DFT results

GLLB-SC predicts that Sr2Ca2Bi2S in I4/mmm has a calculated Eg (direct) of 1.768 eV.

SCAN0 predicts that trigonal LaAg3Sb2 in P-3m1 (shear strain of +2.25% between the [1-100] and [11-20] directions) has a calculated Eg (direct) of 1.616 eV.

HSE06 hybrid DFT predicts that GaNbO4 in Cmmm has a calculated Eg (direct) of 3.202 eV, a modulus of rigidity (Hill average) of 107.7 GPa, a VRH Young's modulus of 275.9 GPa, a Poisson's ratio from the Hill-averaged bulk and shear moduli of 0.281, a longitudinal wave speed cL in a polycrystal of 7.816 km/s and a speed of sound (shear waves, polycrystal) of 4.313 km/s.

HSE06+D3 predicts that monoclinic ScSb3Se4Te2 in Cm (uniaxial strain ε = -3% along [010]) has a calculated Eg (direct) of 1.194 eV.

r2SCAN+D3(BJ) gives InAlO3 in C2/m a calculated Eg (direct) of 2.655 eV.

GW (G₀W₀@HSE06) gives trigonal W2CrSe4Te2 in P3m1 (-3.6% strain along [0001], no Poisson relaxation) (remark: not the ground state; doubtful: the differences between the cells may be largely numerical noise or rounding) a calculated Eg (direct) of 1.023 eV.

r2SCAN-L predicts that inverse perovskite Ca3SnO (+1.5% strain along [111], no Poisson relaxation) has a calculated Eg (direct) of 0.157 eV.

HSE06 hybrid DFT predicts that PbLa2ZrO6 in R32 has a calculated Eg (direct) of 2.761 eV.